DFT results

Crystal	Symmetry	Method	Result
SrSn2Te3	Immm	DFT-PBEsol	volume of the unit cell (Z = 2) 396.6 Å³
TiMoAl2	I4/mmm	PET-OMat-S (machine-learned potential)	volume of the unit cell 124.7 Å³; number of formula units Z 2
PtCuAl2	P2/m	DFT-PBE	volume of the unit cell 57.58 Å³; number of formula units Z 1
Cd2Bi2S4IBr	Cm	DFT-r2SCAN	volume of the unit cell 529.3 Å³; number of formula units Z 2; volume per atom 26.47 Å³
Hg3MgZn3Se7	P1	DFT-HSE06	volume of the unit cell (14 atoms) 365.8 Å³
TaOs	Pm-3m	DFT-r2SCAN	volume of the unit cell (Z = 1) 31.84 Å³
ScInAl2O6	P-3m1	DFT-PBEsol	volume of the unit cell (10 atoms) 106.1 Å³; volume per atom 10.61 Å³
La5CO4	I4/m	DFT-r2SCAN	volume of the unit cell 356.8 Å³; number of atoms in the cell 20
MoTaCN	P4/mmm	DFT (LDA)	volume of the unit cell 40.70 Å³; number of formula units Z 1; volume per atom 10.17 Å³
MgPdF6	R-3	DFT-PBEsol	volume of the unit cell (hexagonal axes) 293.8 Å³; number of atoms in the cell 24
Cs6Si43H6	R32	DFT-r2SCAN	volume of the unit cell (hexagonal axes) 3434 Å³; number of formula units Z 3
ScAlN2	P4/mmm	rSCAN	volume of the unit cell 39.89 Å³; number of atoms in the cell 4; volume per atom 9.972 Å³
Ta2CrSi6	C222	DFT-PBE	volume of the unit cell 249.6 Å³; number of atoms in the cell 18
CrNi2Ga	P4/mmm	DFT-r2SCAN	volume of the unit cell (4 atoms) 48.54 Å³
HgZnGeS4	I-4	r2SCAN+rVV10	volume of the unit cell (Z = 2) 307.9 Å³
NaI	Fm-3m	PET-OMAD-S (machine-learned potential)	volume of the unit cell (8 atoms) 263.2 Å³; volume per atom 32.90 Å³
CeO2	P42/mnm	DFT-PBE	volume of the unit cell (Z = 2) 96.21 Å³; volume per atom 16.03 Å³
MgO	F-43m	DFT-r2SCAN	volume of the unit cell 95.12 Å³; number of formula units Z 4; volume per atom 11.89 Å³
NaNiCl3	R-3	MACE-MPA-0 (machine-learned potential)	volume of the unit cell (hexagonal axes) 662.8 Å³; number of formula units Z 6; volume per atom 22.09 Å³
CuAgAl2Te4	Aem2	PET-MAD-S 1.6 (machine-learned potential)	volume of the unit cell (Z = 4) 934.5 Å³
PdAg2Sn4	C2/m	DFT-HSE06	volume of the unit cell (14 atoms) 313.6 Å³
BaSrZrTiO6	Pmmm	DFT-PBE	volume of the unit cell 137.2 Å³; number of formula units Z 1
Li2TiO3	C2/c	SevenNet-l3i5 (machine-learned potential)	volume of the unit cell (24 atoms) 214.1 Å³
V2Pd3Zn	P4/mmm	SOGGA11	volume of the unit cell 87.35 Å³; number of formula units Z 1